At the GGA-PBEsol level, TiAg3Te4 (P-43m, no. 215) shows a lowest optical phonon at the zone centre (negative if imaginary) of 32.39 cm⁻¹, a mean linear thermal expansion coefficient at 300 K of 11.28 10⁻⁶/K, a mean Grüneisen parameter at 300 K of 0.402, a heat capacity at constant pressure at 300 K of 197.12 J/(mol K) and an entropy at 298.15 K of 368.08 J/(mol K).